First-principles data

formula; symmetry; functional; phonon energy below which half of the resistivity at 77 K lies [meV]
Y2VIr3; R-3m; PBEsol + spin-orbit coupling; 15
ErCoC2; Amm2; r2SCAN; 16
BaNiGe; Pnma; r2SCAN; 10
ScTeS; Cmcm; PBEsol + spin-orbit coupling; 9.9